DFT results

With SevenNet-0 (machine-learned potential), we obtain for Ba3Sn3SiGe2 (R32) a volume of the conventional unit cell (hexagonal axes) of 884.7 Å³ and a number of atoms in the cell of 27. Calculations on Hf2PS (P-6m2) with r²SCAN yield a unit cell volume of 71.04 Å³ and a number of atoms in the cell of 4. With PBE, we obtain for GeSi5 (P3m1) a unit cell volume of 126.1 Å³ and a number of atoms in the cell of 6. With optB88-vdW, we obtain for ZrSSe (P3m1) a conventional cell volume of 72.71 Å³ and a number of atoms in the cell of 3. With PBEsol, we obtain for NaScSe2 (R-3m) a cell volume (hexagonal axes) of 270.0 Å³, a number of atoms in the cell of 12 and a volume per atom of 22.50 Å³. With PBEsol, we obtain for fcc Ir (Fm-3m) a volume of the conventional unit cell (4 atoms) of 56.24 Å³. With PBEsol, we obtain for hexagonal delafossite copper scandium oxide a unit cell volume (Z = 2) of 100.7 Å³. With r²SCAN, we obtain for Mg2Rh5ZnP2 (P4/mbm) a volume of the unit cell (20 atoms) of 286.2 Å³ and a volume per atom of 14.31 Å³.